Calculated properties

Formula  Space group  Theory  Result
ilmenite-type MnGeO3  R-3  HSE06  conventional cell volume (hexagonal axes, 30 atoms) 312.3 Å³
hexagonal Y3ZnAl3Si2  P-62m  r2SCAN  conventional cell volume 175.9 Å³; number of atoms in the cell 9
tetragonal ZrSnSe2S2  P-4  r2SCAN  conventional cell volume (12 atoms) 376.2 Å³
orthorhombic Sr2FeInO5  Ima2  r2SCAN+U  conventional cell volume (Z = 4) 531.4 Å³
La3SnN  Pm-3m  PBE  conventional cell volume 133.8 Å³; number of atoms in the cell 5
BaScCu2Ge2  P-3m1  PET-OMat-S (machine-learned potential)  conventional cell volume 126.4 Å³; number of formula units Z 1
monoclinic Ga3AlAs2P2  Cm  r2SCAN  conventional cell volume 344.4 Å³; number of atoms in the cell 16; volume per atom 21.52 Å³
tetragonal AgGaTe2  I-42d  HSE06  conventional cell volume (Z = 4) 493.6 Å³
tetragonal Si2GeC  P-4m2  PET-OMat-S (machine-learned potential)  conventional cell volume (4 atoms) 61.35 Å³
triclinic Cu2MgO4  P-1  LDA  conventional cell volume 74.83 Å³; number of atoms in the cell 7; volume per atom 10.69 Å³
LaGdPt  Pnma  r2SCAN  conventional cell volume 326.6 Å³; number of formula units Z 4
orthorhombic YTaBi2O8  Cmm2  SevenNet-0 (machine-learned potential)  conventional cell volume 353.6 Å³; number of formula units Z 2
Rb3LuBr6  R-3  MS1  conventional cell volume (hexagonal axes, 30 atoms) 1244 Å³; volume per atom 41.47 Å³
hexagonal Ti3SiC3  P6_3/mmc  r2SCAN  conventional cell volume 155.4 Å³; number of formula units Z 2
cubic K3PCl6  Fm-3m  MACE-MPA-0 (machine-learned potential)  conventional cell volume 1247 Å³; number of atoms in the cell 40
Te2PtS6  C2/m  HSE06+D3  conventional cell volume (18 atoms) 439.5 Å³; volume per atom 24.42 Å³
orthorhombic ordered Zr0.75Ti0.25O2  Fmm2  r2SCAN  conventional cell volume 531.8 Å³; number of atoms in the cell 48
rhombohedral Sn2AsTe  R-3m  PBEsol  conventional cell volume (hexagonal axes) 321.3 Å³; number of atoms in the cell 12
In5AlSb6  P3m1  PBEsol  conventional cell volume 404.6 Å³; number of atoms in the cell 12
Hg2Mg3Zn3S4Se4  P1  PET-OMat-S+D3(BJ) (machine-learned potential)  conventional cell volume 378.3 Å³; number of formula units Z 1
trigonal NiCu3Al6  P3m1  PBEsol  conventional cell volume (10 atoms) 142.3 Å³
Hf2Pt3  I4/mmm  r2SCAN+rVV10  conventional cell volume 174.1 Å³; number of atoms in the cell 10
BaLa2Cu6  P6/mmm  r2SCAN  conventional cell volume 394.6 Å³; number of atoms in the cell 18
Hf3ZnC2Bi  C2/m  r2SCAN  conventional cell volume 476.3 Å³; number of atoms in the cell 28
dolerophanite (Cu2O(SO4))  -  HSE06  conventional cell volume (Z = 4) 390.4 Å³
trigonal SrTeWO6  P3  PBEsol  conventional cell volume 135.0 Å³; number of formula units Z 1; volume per atom 15.00 Å³
Pt2CuGe  P4/mmm  r2SCAN  conventional cell volume 56.84 Å³; number of formula units Z 1; volume per atom 14.21 Å³
layered LiCoO2  -  revPBE  conventional cell volume (hexagonal axes) 101.6 Å³; number of atoms in the cell 12
monoclinic AgAsO4  C2/c  r2SCAN  conventional cell volume 359.5 Å³; number of formula units Z 4
trigonal ZrVNb2N4  P3m1  HSE06  conventional cell volume (Z = 1) 81.98 Å³
trigonal WSnS4  P-3m1  PBE+D3(BJ)  conventional cell volume (Z = 2) 235.0 Å³; volume per atom 19.58 Å³
monoclinic In2Ga2AsSb3  Cm  PBEsol  conventional cell volume 478.2 Å³; number of formula units Z 2